Simulation summary

orthorhombic C₈H₂₀BNaO₄ [P2₁2₁2]; r²SCAN+rVV10; average Bader charge of Na: 0.90 e; average Bader charge of H: 0.00 e; average Bader charge of B: 2.43 e; average Bader charge of C: 0.27 e; average Bader charge of O: -1.39 e
tetragonal Sc₅Ag [P4/mmm]; r²SCAN; average Bader charge of Ag: -1.80 e
monoclinic BaNiIn [C2/m]; r²SCAN; average Bader charge of Ba: 1.16 e; average Bader charge of Ni: -0.64 e; average Bader charge of In: -0.52 e
orthorhombic La₃Pt₄In₄ [Immm]; r²SCAN; average Bader charge of La: 1.57 e; average Bader charge of Pt: -1.53 e; average Bader charge of In: 0.35 e